Computed values

Compound & Space group & Theory & Result \\
\hline
Pt$_3$Sc$_2$S$_6$ & C2/m, monoclinic & r2SCAN+D4 & conventional cell volume 431.9 Å³; number of formula units Z 2 \\
Na$_2$AcInS$_4$ & Imma, orthorhombic & DFT (r2SCAN) & conventional cell volume (Z = 4) 776.6 Å³ \\
TaNb$_2$P$_3$ & Fdd2, orthorhombic & DFT (PBEsol) & conventional cell volume 744.4 Å³; number of atoms in the cell 48 \\
BaSrAgBi & F$\bar{4}$3m, cubic & hybrid DFT (HSE06) & conventional cell volume 563.9 Å³; number of atoms in the cell 16 \\
Tc$_2$OsN & P$\bar{6}$m2, hexagonal & DFT (r2SCAN) & conventional cell volume 47.32 Å³; number of formula units Z 1 \\
Pt$_2$Ni$_3$Al$_5$ & C2/m, monoclinic & PET-OMAD-S (machine-learned potential) & conventional cell volume (20 atoms) 257.1 Å³ \\
Ti$_3$Pt$_2$Al & P4/mmm, tetragonal & DFT (r2SCAN) & conventional cell volume (Z = 1) 93.18 Å³; volume per atom 15.53 Å³ \\
BiMg$_3$Al$_5$Te$_9$ & P1, triclinic & DFT (r2SCAN) & conventional cell volume 593.1 Å³; number of atoms in the cell 18 \\
Ba2Sn2Sb2As & C2/m & r2SCAN+rVV10 & conventional cell volume (Z = 2) 470.7 Å³ \\
SnSi2Ge3 & I-4m2 & DFT (PBE) & conventional cell volume (Z = 2) 291.9 Å³ \\
BaCu$_6$Ge$_2$ & P4/mmm, tetragonal & DFT (r2SCAN) & conventional cell volume (Z = 1) 153.5 Å³; volume per atom 17.06 Å³ \\
ordered BaS$_{0.5}$Se$_{0.5}$ & R$\bar{3}$m, rhombohedral & MS0 & conventional cell volume (hexagonal axes, 12 atoms) 419.6 Å³ \\
NaTa2Se6 & C2/m & DFT (r2SCAN) & conventional cell volume 902.5 Å³; number of atoms in the cell 36 \\
Ba$_4$SbBiO & I4mm, tetragonal & DFT (r2SCAN) & conventional cell volume (14 atoms) 523.3 Å³ \\
ordered Ga$_{0.75}$Al$_{0.25}$As$_{0.5}$Sb$_{0.5}$ & R3m, rhombohedral & MACE-MPA-0 (machine-learned potential) & conventional cell volume (hexagonal axes, 24 atoms) 642.7 Å³ \\
K$_2$Se$_5$ (potassium pentaselenide) & P2$_1$2$_1$2$_1$, orthorhombic & r2SCAN+rVV10 & conventional cell volume 811.4 Å³; number of formula units Z 4 \\